Q: What does DFT-r2SCAN give for spinel Sc2MnS4?
A: The unit-cell volume (56 atoms) is 1193 Å³ and the volume per atom is 21.30 Å³.

Q: What does DFT-PBEsol give for Ni5Sn [Cmmm]?
A: The volume of the unit cell (12 atoms) is 140.7 Å³ and the volume per atom is 11.73 Å³.

Q: What does DFT-r2SCAN give for tetragonal GaCuBaP2 [I-4m2]?
A: The conventional cell volume is 204.6 Å³ and the number of formula units Z is 2.

Task: estimate the revPBE result for rhombohedral VTaLi2O6 [R3].
Answer: unit cell volume (hexagonal axes) 320.5 Å³ and number of atoms in the cell 30

Q: What does PET-OMAD-S+D3(BJ) (machine-learned potential) give for HfSn3S8 [P2/m]?
A: The conventional cell volume (Z = 1) is 251.8 Å³.

Q: What does B3LYP give for orthorhombic AuLa [Pnma]?
A: The cell volume V is 233.6 Å³ and the number of atoms in the cell is 8.

Task: estimate the GFN1-xTB (tight binding) result for Ga4P3Sb [Amm2].
Answer: volume of the unit cell (16 atoms) 382.7 Å³ and volume per atom 23.92 Å³

Q: What does DFT-PBEsol give for orthorhombic Sn3GeO8 [Pmmm]?
A: The volume of the unit cell is 138.6 Å³ and the number of formula units Z is 1.

Q: What does DFT-r2SCAN give for trigonal Mg3Cd3Se5Te [P3m1]?
A: The cell volume is 344.5 Å³ and the number of atoms in the cell is 12.

Q: What does DFT-HSE06 give for orthorhombic Hf2Zn3O7 [Cmc2_1]?
A: The volume of the conventional unit cell (Z = 4) is 546.7 Å³.

Task: estimate the DFT-r2SCAN result for monoclinic CsHSe [P2_1/m].
Answer: unit-cell volume 205.8 Å³, number of formula units Z 2 and volume per atom 34.29 Å³

Task: estimate the DFT-PBEsol result for Ti3Ru [Immm].
Answer: unit-cell volume 121.8 Å³ and number of formula units Z 2

Q: What does DFT-HSE06 give for monoclinic Pb5O8 [C2/m]?
A: The unit cell volume is 444.6 Å³ and the number of formula units Z is 2.

Q: What does DFT (LDA) give for cubic CdZr3C [Pm-3m]?
A: The cell volume (5 atoms) is 89.86 Å³ and the volume per atom is 17.97 Å³.

Q: What does DFT-PBEsol give for CsKSe6At2 [R3]?
A: The cell volume V (hexagonal axes) is 1383 Å³, the number of formula units Z is 3 and the volume per atom is 46.09 Å³.

Q: What does r2SCAN+D3(BJ) give for triclinic C16H11IO [P1]?
A: The unit-cell volume (29 atoms) is 315.7 Å³.

Q: What does r2SCAN+rVV10 give for tetragonal In3Cd6Li3Te4Se8 [P-4]?
A: The unit cell volume is 700.8 Å³ and the number of formula units Z is 1.

Task: estimate the DFT (LDA) result for trigonal In3NP2 [P3m1].
Answer: cell volume V 129.0 Å³ and number of formula units Z 1

Task: estimate the DFT-r2SCAN result for tetragonal OsZr4 [I4/m].
Answer: unit cell volume (Z = 2) 208.5 Å³

Task: estimate the DFT-r2SCAN result for monoclinic Ni3O6H4 [C2/m].
Answer: volume of the conventional unit cell 199.2 Å³, number of formula units Z 2 and volume per atom 7.660 Å³

Task: estimate the DFT-r2SCAN result for tetragonal FeCoSr3O7 [I4mm].
Answer: conventional cell volume 289.4 Å³, number of formula units Z 2 and volume per atom 12.06 Å³

Q: What does DFT-r2SCAN give for Zn2TeS [Cm]?
A: The conventional cell volume is 381.6 Å³ and the number of formula units Z is 4.

Task: estimate the rev-vdW-DF2 result for orthorhombic WSe2F2 [Cmcm] (remark: doubtful: two programs disagree under rev-vdW-DF2).
Answer: unit-cell volume 454.4 Å³, number of atoms in the cell 20 and volume per atom 22.72 Å³

Task: estimate the DFT-r2SCAN result for orthorhombic PtRhLaCa [Amm2].
Answer: cell volume 186.2 Å³ and number of formula units Z 2